r2SCAN run on full-Heusler TiRu2Al finished: cell volume V = 222.4 Å³, number of atoms in the cell = 16
r2SCAN run on orthorhombic Na2AgSb (Cmcm) finished: conventional cell volume (Z = 4) = 419.5 Å³
PET-OMat-S (machine-learned potential) run on tetragonal V4Mo3Ni (P4/mmm) finished: cell volume (8 atoms) = 111.8 Å³, volume per atom = 13.97 Å³
r2SCAN run on Y2(CN2)3 (C2/m) finished: volume of the unit cell (22 atoms) = 280.5 Å³
PET-MAD-S 1.6+D3(BJ) (machine-learned potential) run on tetragonal H4ScNF4 (I4/mcm) finished: volume of the unit cell (Z = 4) = 399.2 Å³, volume per atom = 9.979 Å³
PET-OMAD-S (machine-learned potential) run on trigonal ordered Ga0.5Al0.5P (P3m1) finished: unit cell volume (4 atoms) = 81.21 Å³
PBEsol run on tetragonal ordered Ga0.6Al0.4N (I-4m2) finished: cell volume V (20 atoms) = 220.3 Å³
HSE06 run on cubic YCo4Ga (F-43m) finished: cell volume (Z = 4) = 362.1 Å³, volume per atom = 15.09 Å³